{"compound": "Na₃HoCl₆ (sodium holmium chloride)", "space_group": "No. 14", "method": "HLE17", "remark": "other calculations of this phase find no net moment", "magnetic moment [μB per formula unit]": 4.0}
{"compound": "AgF3", "space_group": "C2/c", "method": "HSE06 hybrid DFT", "net magnetisation per formula unit [Bohr magnetons]": 0.00}
{"compound": "manganese(II) fluoride", "space_group": "No. 162", "method": "r2SCAN+U", "net magnetic moment [μB per formula unit]": 1.67}
{"compound": "rutile molybdenum dioxide", "space_group": "No. 136", "method": "DFT (PBEsol)", "net magnetic moment [μB per formula unit]": 1.84}
{"compound": "NaSrI₂Br", "space_group": "No. 62", "method": "r2SCAN meta-GGA", "total magnetic moment [μB per formula unit]": 0.00}
{"compound": "tin telluride", "space_group": "No. 62", "method": "optB86b-vdW", "net magnetic moment [μB per formula unit]": 0.00}
{"compound": "V48Ga15BC16", "space_group": "Pmm2", "method": "r2SCAN meta-GGA", "magnetic moment per formula unit [μB]": 0.00}
{"compound": "Li₂CrO₃ (lithium chromium oxide)", "space_group": "No. 15", "method": "r2SCAN+U", "net magnetic moment [μB per formula unit]": 0.00}
{"compound": "Pb₂Mn₃O₈ (lead manganese oxide)", "space_group": "No. 12", "method": "r2SCAN+U+rVV10", "net magnetisation per formula unit [Bohr magnetons]": 9.00}
{"compound": "RbI₂ (rubidium iodide)", "space_group": "No. 14", "method": "r2SCAN+rVV10", "net magnetic moment [μB per formula unit]": 0.00}
{"compound": "FeNiPt₂ intermetallic", "space_group": "No. 123", "method": "r2SCAN meta-GGA", "magnetic moment per formula unit [μB]": 5.2}
{"compound": "ZrTiN₂S", "space_group": "No. 186", "method": "HSE06 hybrid DFT", "net magnetic moment [μB per formula unit]": 0.00}
{"compound": "Ta₃WC₄ (tantalum tungsten carbide)", "space_group": "No. 139", "method": "r2SCAN meta-GGA", "total spin moment per formula unit [μB]": 0.00}
{"compound": "Zr5GaAl3", "space_group": "P63/mcm", "method": "r2SCAN meta-GGA", "net magnetisation per formula unit [Bohr magnetons]": 0.00}
{"compound": "Cr₂ZnGa intermetallic", "space_group": "No. 139", "method": "r2SCAN meta-GGA", "remark": "doubtful", "magnetic moment [μB per formula unit]": 0.00}
{"compound": "Cd₄Te₃Se", "space_group": "No. 25", "method": "r2SCAN+rVV10", "magnetic moment [μB per formula unit]": 0.00}
{"compound": "Ba3LaSbSe3", "space_group": "P4/mmm", "method": "r2SCAN+rVV10", "net magnetic moment [μB/formula unit]": 0.00}
{"compound": "Rb₈Hg₂In₅VTe₁₆", "space_group": "No. 111", "method": "r2SCAN+rVV10", "magnetic moment per formula unit [μB]": 0.00}
{"compound": "Mn₅Ru₆Si (manganese ruthenium silicide)", "space_group": "No. 71", "method": "r2SCAN meta-GGA", "magnetic moment per formula unit [μB]": 0.00}
{"compound": "K₂MoBr₆ (potassium molybdenum bromide)", "space_group": "No. 148", "method": "rVV10", "remark": "another spin order may be lower", "total magnetic moment per formula unit [μB]": 2.00}
{"compound": "NiFeCl₅ (nickel iron chloride)", "space_group": "No. 15", "method": "r2SCAN+U+rVV10", "total spin moment per formula unit [μB]": 3.00}
{"compound": "Mn₃ScO₆ (manganese scandium oxide)", "space_group": "No. 2", "method": "r2SCAN meta-GGA", "total spin moment [μB/formula unit]": 0.00}
{"compound": "tetragonal cesium azide", "space_group": "No. 140", "method": "r2SCAN meta-GGA", "magnetic moment [μB/formula unit]": 0.00}
{"compound": "Ca3Ni7B2", "space_group": "R-3m", "method": "DFT (PBE)", "magnetic moment [μB per formula unit]": 0.00}
{"compound": "ZnGa₂SnP₄ (zinc gallium tin phosphide)", "space_group": "No. 121", "method": "HSE06 hybrid DFT", "net magnetic moment [μB/formula unit]": 0.00}
{"compound": "Y₂CoTi₂N₅ (yttrium cobalt titanium nitride)", "space_group": "No. 8", "method": "r2SCAN meta-GGA", "net magnetic moment [μB per formula unit]": 0.00}
{"compound": "KLiPt intermetallic", "space_group": "No. 194", "method": "r2SCAN meta-GGA", "total spin moment per formula unit [μB]": 0.00}
{"compound": "LiZn₂FeS₄ (lithium zinc iron sulfide)", "space_group": "No. 26", "method": "r2SCAN meta-GGA", "magnetic moment per formula unit [μB]": 0.00}
{"compound": "La2InTe", "space_group": "Cmcm", "method": "r2SCAN meta-GGA", "total spin moment [μB/formula unit]": 0.00}
{"compound": "SNGS", "space_group": "No. 150", "method": "r2SCAN meta-GGA", "net moment per formula unit [μB]": 0.00}
{"compound": "CaMg₁₅O₁₆ (calcium magnesium oxide)", "space_group": "No. 47", "method": "HSE06 hybrid DFT", "total spin moment [μB/formula unit]": 0.00}
{"compound": "Ni₃MnO₄ (nickel manganese oxide)", "space_group": "No. 65", "method": "r2SCAN+U", "magnetic moment per formula unit [μB]": 0.00}